When Sc2CoAl4Si2 (space group I4/mmm, no. 139) is calculated with r2SCAN, the unit-cell volume is 295.4 Å³, the number of formula units Z is 2 and the volume per atom is 16.41 Å³. We ran PBEsol on Pd3In (space group Pm-3m, no. 221) and found that its unit-cell volume (Z = 1) is 62.59 Å³. We ran PET-OMat-S (machine-learned potential) on Co12CuPd3 (space group P-6m2, no. 187) and found that its unit-cell volume (16 atoms) is 190.0 Å³ and its volume per atom is 11.88 Å³. When Ca2IrH5 (space group I4mm, no. 107) is calculated with MS1, the unit-cell volume (Z = 2) is 191.7 Å³. We ran HSE06 on NaSr2As (space group R-3m, no. 166) and found that its unit-cell volume (hexagonal axes) is 510.2 Å³ and its number of atoms in the cell is 12. When monoclinic caustic soda is calculated with PBEsol, the unit-cell volume is 62.11 Å³ and the number of atoms in the cell is 6. When LiBaLuS3 (space group C2/m) is calculated with r2SCAN, the unit-cell volume is 563.8 Å³ and the number of formula units Z is 4. When K4PaU3Se8 (space group R-3m, no. 166) is calculated with r²SCAN+rVV10, the unit-cell volume (hexagonal axes, Z = 3) is 1421 Å³ and the volume per atom is 29.61 Å³. We ran PBE on YAg2 (space group I4/mmm, no. 139) and found that its unit-cell volume (6 atoms) is 130.3 Å³ and its volume per atom is 21.71 Å³. When NaMgP (space group P4/nmm) is calculated with PBEsol, the unit-cell volume is 126.6 Å³ and the number of formula units Z is 2. When KRbLi2ZrTe4 (space group P2) is calculated with r2SCAN, the unit-cell volume (Z = 1) is 322.3 Å³. We ran r2SCAN on divanadium hydride (V2H) (space group P42/m, no. 84) and found that its unit-cell volume is 118.6 Å³ and its number of atoms in the cell is 12. We ran SCAN+rVV10 on SrBi2O6 (space group P-31m, no. 162) and found that its unit-cell volume (9 atoms) is 143.0 Å³ and its volume per atom is 15.89 Å³. We ran HSE06 on MgZn2WN4 (space group I-42m) and found that its unit-cell volume (Z = 2) is 199.1 Å³. When TiCrN (space group P4/nmm) is calculated with PBEsol, the unit-cell volume (Z = 2) is 60.66 Å³. When MgHfF6 (space group Fm-3m, no. 225) is calculated with r2SCAN, the unit-cell volume is 503.0 Å³ and the number of formula units Z is 4. We ran B3LYP on Cs2La2SSe3 (space group P3m1, no. 156) and found that its unit-cell volume is 296.0 Å³, its number of formula units Z is 1 and its volume per atom is 37.00 Å³. When orthorhombic tridymite (silicon(IV) oxide) (space group C2221, no. 20) is calculated with r2SCAN, the unit-cell volume is 357.7 Å³ and the number of atoms in the cell is 24. When La5ThW2O13Cl5 (space group P-1) is calculated with r²SCAN+rVV10, the unit-cell volume (Z = 2) is 811.2 Å³. We ran r²SCAN+rVV10+SOC on La3P2S (space group P-3m1, no. 164) and found that its unit-cell volume (Z = 1) is 161.2 Å³. When ordered Cs0.5Rb0.5 (space group P4/mmm, no. 123) is calculated with LDA, the unit-cell volume is 179.4 Å³ and the number of atoms in the cell is 2. When cubic titanium disulphide is calculated with HSEsol, the unit-cell volume is 901.5 Å³, the number of formula units Z is 16 and the volume per atom is 18.78 Å³. When Cs2AgRhCl6 (space group Fm-3m) is calculated with WC, the unit-cell volume (Z = 4) is 1014 Å³ and the volume per atom is 25.36 Å³. We ran HSE06 on chalcopyrite zinc tin diphosphide (space group I-42d, no. 122) and found that its unit-cell volume (Z = 4) is 364.5 Å³. When Sn6PbSi3 (space group Cm, no. 8) is calculated with SevenNet-0 (machine-learned potential), the unit-cell volume is 636.2 Å³, the number of formula units Z is 2 and the volume per atom is 31.81 Å³. We ran r²SCAN+U on Cs3NiO2(O2)2 (space group P-1, no. 2) and found that its unit-cell volume (20 atoms) is 451.0 Å³. When LaY2Co2B2O3 (space group I4/mmm, no. 139) is calculated with PBEsol, the unit-cell volume is 245.2 Å³, the number of atoms in the cell is 20 and the volume per atom is 12.26 Å³. We ran PBE on Ba2SrZr2Nb2O12 (space group R-3m, no. 166) and found that its unit-cell volume (hexagonal axes, Z = 3) is 845.4 Å³ and its volume per atom is 14.83 Å³. When ordered Ba0.5Sr0.5Zn (space group R3m, no. 160) is calculated with HSE06, the unit-cell volume (hexagonal axes) is 460.1 Å³ and the number of atoms in the cell is 12. When Sn(OH)Br (space group P21/c, no. 14) is calculated with r²SCAN+rVV10, the unit-cell volume (Z = 4) is 349.3 Å³. When BaSr2Pd (space group Cmcm, no. 63) is calculated with MACE-MPA-0 (machine-learned potential), the unit-cell volume (16 atoms) is 662.0 Å³. We ran MACE-MPA-0+D3(BJ) (machine-learned potential) on SiSSe (space group I-4m2) and found that its unit-cell volume (24 atoms) is 553.2 Å³.